First-principles data

rucklidgeite (PbBi2Te4) (R-3m); r2SCAN+rVV10; energy above hull (E_hull) 0.0 meV per atom; cohesive energy of the solid 2.94 eV/atom; D_calc 7.78 g/cm^3; spin-orbit-corrected formation energy per atom -0.250 eV/atom; vs observed: density = 7.92 g/cm³ (trigonal), formation enthalpy = -0.222 eV/atom
tetragonal LiSrN (P42/mmc), hole carriers; r2SCAN+SOC (remark: The undoped crystal's own electrons and holes change the coefficient by 10 μV/K or more up to 10¹⁸ per cm³ at 600 K and up to 10¹⁹ at 900 K, and the second set's often at heavier doping and lower temperature too. Those values, of which some even have their sign reversed, hang on the gap, and on giving electrons and holes the same relaxation time. r2SCAN usually makes a gap too narrow. HSE06 gives these bands a gap of 1.14 eV); maximum S²σ/τ at 300 K 6.4 ×10¹⁰ W/(m K² s); maximum S²σ/τ at 600 K 16 ×10¹⁰ W/(m K² s); maximum S²σ/τ at 900 K 27 ×10¹⁰ W/(m K² s)
Bi4Au3O12 (Im-3); r2SCAN; bulk modulus B0 139 GPa
YRh4Si2 (P42/mnm), Al substituting for Si, 1 in 8; LDA; density of states N(E) averaged over approximately EF ± 0.4 eV 0.690 states/eV per atom